First-principles data

[r2SCAN meta-GGA] Ta4Ni2C (space group #227), (311) facet, without spin polarization: surface energy = 3.16 J/m²
[r2SCAN meta-GGA] MgScAu2Si2 (space group #187), (11-20) facet, 8.4 Å thick film: surface energy = 1.40 J/m²
[r2SCAN meta-GGA] NaNb3O8 (space group #72), (011) facet, top layer O, then O and 2 O: surface energy = 0.91 J/m²
[DFT (PBEsol)] Zr2Ti2BiSb (space group I4mm), (100) surface, 6.0 Å film: surface energy = 1.72 J/m²
[r2SCAN meta-GGA] Pb2HfZrO6 (space group R3), (10-14) surface: surface energy = 1.18 J/m²
[r2SCAN meta-GGA] Ti4N5 (space group #87), (100) facet: surface energy = 1.47 J/m²
[r2SCAN meta-GGA] Ir2AlGe2 (space group #164), (11-20) facet: surface energy = 1.18 J/m²
[r2SCAN meta-GGA] V2Ru3Be (space group #164), (02-21) facet: surface energy = 3.29 J/m²
[r2SCAN+rVV10] Co2PdNb4Se12 (space group #12), (100) facet, top layer Se (out of NbSe), then a half layer of Se, Nb, Co, a half layer of Se, NbSe (out of NbSe2) and Se: surface energy = 0.37 J/m²
[DFT (PBEsol)] Hf2PdSi2 (space group #71), (100) facet, 3.8 Å thick film: surface energy = 2.32 J/m²
[r2SCAN meta-GGA] Si (space group #206), (211) facet, top layer a half layer of Si, then Si: surface energy = 1.13 J/m² [experiment: Si (Fd-3m): surface energy = 1.24 J/m²]
[r2SCAN meta-GGA] ordered TiGe0.125Si0.875 (space group #2), (11-1) facet: surface energy = 1.90 J/m²